Computed values

- RbAu₂PSe₄ [I222, no. 23], +0.75% biaxial strain in the (001) plane: r2SCAN+SOC harmonic mean of the directional hole effective masses 0.675 m0, strain energy per atom 0.479 meV atom⁻¹, mean in-plane normal stress in the tension-positive convention 0.343 GPa
- cubic magnesium dioxide: r2SCAN meta-GGA (remark: The zero-point shift is larger than 1.5 eV, far beyond any that we have tested, so it's doubtful) one-dimensional root-mean-square displacement of oxygen at 0 K 5.3 pm, one-dimensional root-mean-square displacement of oxygen at 300 K 7.0 pm, one-dimensional root-mean-square displacement of magnesium at 0 K 4.8 pm, one-dimensional root-mean-square displacement of magnesium at 300 K 6.8 pm
- Gd2W2O9 [Cmcm]: r2SCAN meta-GGA effective mass of holes in the c direction 28 m0, hole effective mass along the a axis 33 m0, effective hole mass parallel to b 40 m0
- Ni₅RhGe₂ [Pbam, no. 55]: r2SCAN meta-GGA saturation magnetization 0.17 T, DOS spin polarization at EF -68 %